DFT results

Q: What does hybrid DFT (HSE06) give for Ca₂Mg₂AsS₂Cl in Imm2?
A: The computed E_gap is 2.63 eV.

Task: estimate the hybrid DFT (HSE06) result for platinum copper antimonide (Pt₆CuSb) in P4/mmm (P4/mmm order with 33% unlike pairs).
Answer: density of states N(E) averaged over approximately EF ± 0.4 eV 0.526 states/eV per atom

Q: What does HSE06 with spin–orbit coupling give for In0.75Al0.25P/InAs0.1875P0.8125 on InP(001)?
A: The conduction band step from the first layer to the second layer is -0.419 eV, the valence band step from the second layer to the first layer is -0.174 eV, the computed band gap of the first layer is 1.759 eV and the computed band gap of the second layer is 1.166 eV.

Q: What does r²SCAN with HSE06 band edges give for C on As's site in Ga7AlAs8 in F-43m (site 16e at 0.38 0.38 0.38, in the growth that favours it most)?
A: The formation energy at the VBM for charge state 0 is 2.08 eV and the formation energy at the VBM for charge state -1 is 2.11 eV.

Task: estimate the r²SCAN with spin–orbit coupling result for electron carriers in CuSbF₆ in Fm3̄m (remark: The undoped crystal's own electrons and holes change the coefficient by 10 μV/K or more up to 10²⁰ per cm³ at 300 K, up to 10²⁰ at 600 K and up to 10²⁰ at 900 K, and the second set's often at heavier doping and lower temperature too. Those values hang on the overlap, and on giving electrons and holes the same relaxation time. r2SCAN can close a real gap. HSE06 gives these bands a gap of 0.42 eV).
Answer: S at carrier concentration 1e+18 cm⁻³ and T = 300 K -15 uV/K, S at carrier concentration 1e+19 cm⁻³ and T = 300 K -16 uV/K, S at carrier concentration 1e+20 cm⁻³ and T = 300 K -25 uV/K and S at carrier concentration 1e+21 cm⁻³ and T = 300 K -17 uV/K

Task: estimate the DFT (r2SCAN) result for the Ge 3d core level of rocksalt GeTe (reference: germanium, in space group 227).
Answer: binding energy relative to the valence band maximum 29.73 eV, chemical shift of the core level 0.37 eV, initial-state contribution to the binding energy shift 0.71 eV and screening correction to the initial-state core-level shift -0.35 eV

Q: What does DFT (r2SCAN) give for calcium magnesium neptunium nitride (Ca₂MgNpN₄) in I4/mmm?
A: The computed E_gap is 1.51 eV.

Task: estimate the DFT (r2SCAN) result for the Mg-Zr-In compound MgZrIn₂ in I4/mmm.
Answer: L* (CIELAB colour) 77, a* value 1, b* (CIELAB color) 2 and colour coordinate C* (CIELAB) 2

Task: estimate the r²SCAN+rVV10 result for Cs₅OBr₂ in C2.
Answer: ΔEf -1.41 eV atom⁻¹

Q: What does r²SCAN+rVV10 give for thallium promethium yttrium selenide (Tl₂PmYSe₄) in P2/m?
A: The main component Vzz of the EFG tensor at Y is 0.78 ×10²¹ V/m² and the asymmetry parameter of the electric field gradient at Y is 0.33.

Task: estimate the PET-OMat-S (machine-learned potential) result for the (100) facet of cerium cobalt antimonide (CeCoSb₂) in P4/nmm (8.6 Å film).
Answer: surface energy per unit area 0.76 J/m²

Q: What does DFT (r2SCAN) give for sodium niobium oxide (NaNb₁₃O₃₃) in C2/m?
A: The energy above hull (E_hull) is 8 meV atom⁻¹, the E_coh is 6.67 eV atom⁻¹ and the calculated density is 4.40 g cm⁻³.